Calculated properties

monoclinic Y<sub>2</sub>CdZrO<sub>6</sub> in P2<sub>1</sub>/c, no. 14 was studied in PBE, where its cell volume (20 atoms) equals 282.9 Å³ and its volume per atom equals 14.14 Å³. cubic Fe<sub>3</sub>Ge in Pm-3m, no. 221 was studied in SevenNet-0 (machine-learned potential), where its cell volume equals 48.61 Å³ and its number of formula units Z equals 1. Within SevenNet-l3i5 (machine-learned potential), AuIn3P2Te2 in P-4m2 is found to have a cell volume of 242.7 Å³ and a number of formula units Z of 1. cubic BaRhO<sub>3</sub> in Pm-3m, no. 221 was studied in PBEsol, where its cell volume (Z = 1) equals 63.50 Å³. monoclinic In<sub>2</sub>GaAlP<sub>3</sub>Bi in Cm, no. 8 was studied in LDA, where its cell volume equals 395.5 Å³, its number of atoms in the cell equals 16 and its volume per atom equals 24.72 Å³. Within MACE-MPA-0 (machine-learned potential), cubic Y<sub>2</sub>O<sub>3</sub> in Ia-3, no. 206 is found to have a cell volume of 1226 Å³, a number of atoms in the cell of 80 and a volume per atom of 15.33 Å³. Within r2SCAN, cubic K<sub>2</sub>CaMgF<sub>6</sub> in Fm-3m, no. 225 is found to have a cell volume of 587.4 Å³ and a number of atoms in the cell of 40. monoclinic SmPdAu<sub>3</sub> in Cm, no. 8 was studied in r2SCAN, where its cell volume equals 191.9 Å³, its number of atoms in the cell equals 10 and its volume per atom equals 19.19 Å³. zinc-blende AlAs in F-43m was studied in GFN1-xTB (tight binding), where its cell volume equals 173.5 Å³, its number of atoms in the cell equals 8 and its volume per atom equals 21.69 Å³. Within r2SCAN, elpasolite Cs<sub>2</sub>NaLuF<sub>6</sub> is found to have a cell volume (40 atoms) of 721.4 Å³. cubic BaPtGe in P2<sub>1</sub>3, no. 198 was studied in PBE, where its cell volume equals 321.3 Å³, its number of atoms in the cell equals 12 and its volume per atom equals 26.77 Å³. orthorhombic Ba<sub>4</sub>InSbO<sub>8</sub> in Cmmm, no. 65 was studied in r2SCAN, where its cell volume (Z = 2) equals 465.1 Å³. Within r2SCAN, LiTaMnAs in F-43m is found to have a cell volume of 202.7 Å³ and a number of atoms in the cell of 16. trigonal CrPaSiO<sub>6</sub> in P-31c, no. 163 was studied in r2SCAN+U, where its cell volume equals 191.2 Å³, its number of formula units Z equals 2 and its volume per atom equals 10.62 Å³. NbMo4 in R-3m was studied in PBEsol, where its cell volume (hexagonal axes, Z = 3) equals 242.3 Å³. monoclinic ordered In<sub>0.6</sub>Al<sub>0.4</sub>Sb in C2, no. 5 was studied in r2SCAN, where its cell volume equals 654.9 Å³ and its number of atoms in the cell equals 20.